Crystal, Functional, Remark, out-of-plane ε_∞ of the film
monoclinic HZO(10-2)/tetragonal titanium aluminide (101), r2SCAN+rVV10, this method missed its lab check, 4.85
rhombohedral lanthanum aluminate (01-12)/fcc palladium(100), r2SCAN+rVV10, this method missed its lab check, 4.43